At the r²SCAN level, titanium iridium silicide (Ti2IrSi) in Fm-3m shows a cell volume per atom of 15.0 A^3/atom.

At the HSE06@PBE level, GeN4SiZn2 in Pc shows a calculated bandgap of 4.19 eV.

According to r²SCAN, manganese tantalum oxide (Mn5Ta2O12) in R-3 has a largest atom-resolved magnetic moment of 4.11 μB and a μ0M of 0.00 T.

At the r²SCAN level, intermetallic Y2Fe12Co5 in R-3m shows a largest atom-resolved magnetic moment of 2.86 μB, a μ0M of 1.80 T, a modulus of the electron spin polarization P(EF) of 58 % and an energy of the lowest non-ferromagnetic order relative to the ferromagnetic state of 113 meV per magnetic atom.

At the PBE level, potassium lead oxide (K4PbO4) in P-1 shows a density of 3.61 g/cc, an energy above the convex hull of competing phases of -84 meV/atom and an atomisation energy per atom of 3.37 eV per atom.

At the LAK level, calcium titanium molybdenum oxide (CaTiMoO6) in P312 shows an effective mass of electrons of 2.49 m_e.

According to GW (G0W0@PBE), GaAl2AsSb2 in P3m1 (-1.5% biaxial strain in the (0001) plane) has a calculated direct gap Eg,dir of 0.770 eV.

At the r²SCAN level, strontium gold phosphide (SrAuP) in P6_3/mmc shows an enthalpy of formation of -1.05 eV per atom.